GaCuCoLa2 (No. 11)
functional: r2SCAN meta-GGA
energy above hull: 88 meV/atom
cohesive energy: 4.13 eV/atom
states at Fermi level: 0.81 per eV per atom
unenhanced Sommerfeld coefficient: 9.50 mJ/(mol K²)
density: 6.80 g/cm³

VCuSrTe3 (No. 11)
functional: r2SCAN+rVV10
energy above hull: 69 meV/atom
cohesive energy: 3.97 eV/atom
states at Fermi level: 0.47 per eV per atom
unenhanced Sommerfeld coefficient: 6.66 mJ/(mol K²)
density: 6.06 g/cm³
formation energy with spin-orbit coupling: -0.879 eV/atom

Sn6Mn4La (No. 121)
functional: r2SCAN meta-GGA
energy above hull: 97 meV/atom
cohesive energy: 3.46 eV/atom
states at Fermi level: 0.67 per eV per atom
unenhanced Sommerfeld coefficient: 17.4 mJ/(mol K²)
density: 7.22 g/cm³
formation energy with spin-orbit coupling: -0.147 eV/atom

PdCaSrSi3 (No. 69)
functional: r2SCAN meta-GGA
energy above hull: 18 meV/atom
cohesive energy: 4.36 eV/atom
states at Fermi level: 0.36 per eV per atom
unenhanced Sommerfeld coefficient: 5.10 mJ/(mol K²)
density: 4.01 g/cm³

LaMgRuIn3 (Pmma)
functional: r2SCAN meta-GGA
energy above hull: 0.0 meV/atom
cohesive energy: 3.64 eV/atom
states at Fermi level: 0.50 per eV per atom
unenhanced Sommerfeld coefficient: 7.02 mJ/(mol K²)
density: 7.36 g/cm³

CuZr4Te8 (F-43m)
functional: r2SCAN+rVV10
energy above hull: 39 meV/atom
cohesive energy: 4.64 eV/atom
states at Fermi level: 0.35 per eV per atom
unenhanced Sommerfeld coefficient: 10.7 mJ/(mol K²)
density: 6.21 g/cm³
formation energy with spin-orbit coupling: -0.930 eV/atom

VTi8Sb2 (No. 71)
functional: r2SCAN meta-GGA
energy above hull: 79 meV/atom
cohesive energy: 4.54 eV/atom
states at Fermi level: 0.71 per eV per atom
unenhanced Sommerfeld coefficient: 18.5 mJ/(mol K²)
density: 5.82 g/cm³
formation energy with spin-orbit coupling: -0.244 eV/atom

Mg2Rh3Sn2 (R-3m)
functional: r2SCAN meta-GGA
energy above hull: 65 meV/atom
cohesive energy: 4.29 eV/atom
states at Fermi level: 0.58 per eV per atom
unenhanced Sommerfeld coefficient: 9.52 mJ/(mol K²)
density: 8.02 g/cm³
formation energy with spin-orbit coupling: -0.535 eV/atom